First-principles data

Pb<sub>4</sub>SnSe<sub>3</sub>Te<sub>2</sub> (space group R-3m) by r²SCAN+rVV10 => unit-cell volume (hexagonal axes, 30 atoms) 914.7 Å³
Ni<sub>2</sub>CuSi (space group I4/mmm) by DFT-r2SCAN => cell volume 85.78 Å³, number of atoms in the cell 8
YNb<sub>2</sub>O<sub>5</sub>N (space group P1) by DFT-r2SCAN => volume of the unit cell 441.0 Å³, number of formula units Z 4, volume per atom 12.25 Å³
C8H18As2O4 (space group C2/m) by PET-MAD-S 1.6+D3(BJ) (machine-learned potential) => unit cell volume (Z = 2) 684.0 Å³
Y<sub>4</sub>HgS<sub>2</sub> (space group Cmcm) by DFT-PBEsol => unit cell volume (Z = 4) 667.8 Å³, volume per atom 23.85 Å³
YCuHfS<sub>4</sub> (space group Imma) by DFT-r2SCAN => unit cell volume 602.8 Å³, number of atoms in the cell 28
HfTi<sub>3</sub>O<sub>8</sub> (space group Immm) by DFT-PBE => volume of the unit cell 268.4 Å³, number of atoms in the cell 24, volume per atom 11.18 Å³
Mn<sub>2</sub>TiO<sub>5</sub> (space group Cmcm) by PBE+U => unit cell volume 380.5 Å³, number of formula units Z 4